DFT results

At the r2SCAN+rVV10 level, triclinic KPu₂Br₈ in P-1 shows an absolute local spin moment on Pu including SOC of 4.20 μB and a total spin magnetic moment with spin-orbit coupling of 8.72 μB per formula unit.
According to DFT-r2SCAN, monoclinic Ag₅NpS₅ in C2/m has an absolute local spin moment on Np including SOC of 2.77 μB.
According to r2SCAN+rVV10, Tl3Ce3HfS8 in R-3m has an absolute local spin moment on Ce including SOC of 0.97 μB.
At the r2SCAN+rVV10 level, monoclinic CsCeSnS₄ in P2₁/m shows an absolute local spin moment on Ce including SOC of 0.98 μB.
According to DFT-r2SCAN, orthorhombic ZrTiSb in Pnma has an absolute local spin moment on Ti including SOC of 0.66 μB.
At the r2SCAN+rVV10 level, PuOI in P4/nmm shows an absolute local spin moment on Pu including SOC of 4.19 μB.
According to DFT-r2SCAN, rhombohedral Li₃Ce₃PuS₈ in R-3m has an absolute local spin moment on Ce including SOC of 0.85 μB, an absolute local spin moment on Pu including SOC of 4.11 μB and a total spin magnetic moment with spin-orbit coupling of 6.82 μB per formula unit.
At the DFT-r2SCAN level, trigonal NaGdHgF₆ in P3 shows an absolute local spin moment on Gd including SOC of 6.86 μB and a total spin magnetic moment with spin-orbit coupling of 6.97 μB per formula unit.
At the DFT-r2SCAN level, tetragonal K₂TlNpF₈ in I-4m2 shows an absolute local spin moment on Np including SOC of 1.71 μB and a total spin magnetic moment with spin-orbit coupling of 1.88 μB per formula unit.
At the r2SCAN+rVV10 level, tetragonal PuCdSb₂ in P4/nmm shows an absolute local spin moment on Pu including SOC of 5.05 μB.
According to r2SCAN+U, monoclinic NpPuO₅ in C2/c has an absolute local spin moment on Np including SOC of 1.48 μB, an absolute local spin moment on Pu including SOC of 2.56 μB and a total spin magnetic moment with spin-orbit coupling of 4.72 μB per formula unit.
According to DFT-r2SCAN, tetragonal Rb₂BaOs₂O₇ in I4/mmm has an absolute local spin moment on Os including SOC of 0.95 μB.